{"compound": "Te₀.₄₉Ge₀.₂₆S₀.₂₅ glass", "method": "r²SCAN+rVV10", "remark": "a learned potential made the glass", "electronic dielectric constant": 11.2, "static dielectric constant": 18.5}
{"compound": "La₃SbBiAs", "space_group": "No. 15", "system": "pressure: 1.5 GPa", "method": "PET-MAD-S 1.6 (machine-learned potential)", "lowest optical phonon at the zone centre (negative if imaginary) [cm⁻¹]": 63.48}